| crystal | space group | system | method | remark | result |
|---|---|---|---|---|---|
| Y-Cu-Au compound Y₂CuAu₃ | P4mm | - | r²SCAN | - | V_zz at the Cu nucleus -1.02 ×10²¹ V/m²; EFG asymmetry (Cu) 0.00; magnitude of the Cu quadrupole coupling constant 5.40 MHz; highest Cu NQR frequency 2.70 MHz |
| Ca₃Al₂N₄ (calcium aluminum nitride) | C2/c | hole transport | r2SCAN + SOC | - | absolute Seebeck coefficient S(T = 300 K) at doping level N = 1e+18 cm⁻³ 569 μV K⁻¹; absolute Seebeck coefficient S(T = 300 K) at doping level N = 1e+19 cm⁻³ 372 μV K⁻¹; absolute Seebeck coefficient S(T = 300 K) at doping level N = 1e+20 cm⁻³ 188 μV K⁻¹; absolute Seebeck coefficient S(T = 300 K) at doping level N = 1e+21 cm⁻³ 59 μV K⁻¹ |
| Sr-Pt-Ga compound Sr₂PtGa₂ | C2/m | - | r²SCAN | - | shear modulus of elasticity 19.3 GPa; E 51.0 GPa; Poisson's ratio σ 0.32; density ρ 6.31 g/cm3; bulk modulus (K) 45.0 GPa; A^U 0.40 |
| Cu-Zn-Ga compound Cu₅Zn₂Ga | I4/mmm | - | r²SCAN | - | DOS within ~0.2 eV of E_F 0.269 states/eV per atom |
| WReSSe3 | Pmn21 | - | SevenNet-l3i5 (machine-learned potential) | doubtful: it includes the strain energy of another functional's geometry | ΔH_f -0.43 eV atom⁻¹ |
| cubic InP (110)/orthorhombic LaScO₃ (001) stack | - | - | r2SCAN+rVV10 | - | work of separation (WoS) 1.27 J/m^2; shortest interatomic distance across the interface 2.15 Å; potential step due to the interface dipole 1.28 eV |
| Ga₃BN₃As | P3m1 | - | r²SCAN | - | min. optical phonon freq. at Γ (imag. as negative) 50.08 1/cm |
| Mg₂SnSiP₄ | I-4 | As_{Si}, growth conditions giving the lowest defect formation energy | r2SCAN with HSE06 band edges | - | defect formation energy E^f for a mid-gap Fermi level 1.32 eV |
| HfTa₂C₂ (hafnium tantalum carbide) | Immm | - | r²SCAN | - | shear modulus of elasticity 145 GPa; E 359 GPa; Poisson's ratio σ 0.24; density ρ 13.7 g/cm3; bulk modulus (K) 225 GPa; A^U 0.60 |
| Hf₂SnS₆ (hafnium tin sulfide) | P-3m1 | at 1 GPa | rVV10 | - | theoretical E_g^dir 1.580 eV |
| CoAl2SO8 | Cmmm | +0.8% biaxial strain in the (001) plane | PBEsol | - | magnetic moment 0.08 Bohr magnetons per atom |
| FeCo₂PtN (iron cobalt platinum nitride) | P4/mmm | - | HSE06 | - | magnetic moment 1.45 Bohr magnetons per atom |